Calculated properties

When thallium bismuth hafnium oxide (TlBiHf2O6) (No. 146) is calculated with r2SCAN, the cell volume V (hexagonal axes) is 435.0 Å³ and the number of formula units Z is 3.
When calcium cobalt antimonide (CaCo2Sb2) (No. 139) is calculated with r2SCAN, the cell volume V (Z = 2) is 200.1 Å³.
When Cs2NH5 (No. 8) is calculated with PBEsol, the cell volume V (16 atoms) is 311.3 Å³.
We ran r2SCAN on lanthanum nickel gold arsenide (La2Ni4AuAs3) (No. 115) and found that its cell volume V (Z = 1) is 173.7 Å³.
We ran r²SCAN+U on barium manganese technetium oxide (Ba3MnTc2O9) (No. 160) and found that its cell volume V (hexagonal axes) is 617.0 Å³ and its number of atoms in the cell is 45.
When ordered ZnS0.75Se0.25 (No. 25) is calculated with r2SCAN, the cell volume V is 162.5 Å³ and the number of atoms in the cell is 8.
We ran r²SCAN+rVV10 on InGa3S6 (P1) and found that its cell volume V is 446.4 Å³ and its number of formula units Z is 2.
When CuFeSe4 (P21/c) is calculated with r2SCAN, the cell volume V (Z = 2) is 230.9 Å³.
When copper bismuth hydride (CuBiH4) (No. 166) is calculated with PET-MAD-S 1.6 (machine-learned potential), the cell volume V (hexagonal axes) is 184.7 Å³ and the number of atoms in the cell is 18.
We ran r²SCAN+rVV10 on hexagonal NiSe (No. 194) and found that its cell volume V (4 atoms) is 63.64 Å³.
We ran PET-OMAD-S (machine-learned potential) on scandium bismuth selenide (Sc2BiSe) (No. 160) and found that its cell volume V (hexagonal axes, Z = 3) is 271.8 Å³ and its volume per atom is 22.65 Å³.
When Sc2FeCo3 (R-3m) is calculated with AM05, the cell volume V (hexagonal axes, 18 atoms) is 234.0 Å³ and the volume per atom is 13.00 Å³.
When Zr3In (P63/mmc) is calculated with r2SCAN, the cell volume V is 179.6 Å³ and the number of formula units Z is 2.
When In2NAs (No. 115) is calculated with MACE-MPA-0 (machine-learned potential), the cell volume V is 87.31 Å³ and the number of atoms in the cell is 4.
When inverse Heusler Mn2CoAl (No. 216) is calculated with PBE (remark: doubtful), the cell volume V (Z = 4) is 188.4 Å³ and the volume per atom is 11.78 Å³.
When tantalum nickel silicide (TaNiSi2) (No. 139) is calculated with PBEsol, the cell volume V is 106.1 Å³ and the number of formula units Z is 2.
We ran r2SCAN on barium hafnium oxide (Ba8Hf6O19) (No. 123) and found that its cell volume V is 525.4 Å³, its number of atoms in the cell is 33 and its volume per atom is 15.92 Å³.
When SnSi6C3Ge4 (No. 160) is calculated with GFN1-xTB (tight binding), the cell volume V (hexagonal axes, 42 atoms) is 757.8 Å³.
We ran SCAN+rVV10 on titanium telluride (Ti3Te) (No. 223) and found that its cell volume V (Z = 2) is 137.6 Å³ and its volume per atom is 17.20 Å³.
When AsSeI (P3m1) is calculated with rev-vdW-DF2, the cell volume V (Z = 1) is 85.79 Å³ and the volume per atom is 28.60 Å³.
We ran r²SCAN+rVV10 on Th2AlH5 (I4/mcm) and found that its cell volume V is 381.1 Å³ and its number of formula units Z is 4.
When ZrGe2 (Cmcm) is calculated with r2SCAN, the cell volume V is 219.1 Å³ and the number of atoms in the cell is 12.
When Zn6SSe5 (No. 146) is calculated with SevenNet-l3i5 (machine-learned potential), the cell volume V (hexagonal axes, 36 atoms) is 832.5 Å³ and the volume per atom is 23.13 Å³.
We ran r2SCAN on Cd5Mn2Fe8Ga6S28 (P1) and found that its cell volume V is 1095 Å³ and its number of atoms in the cell is 49.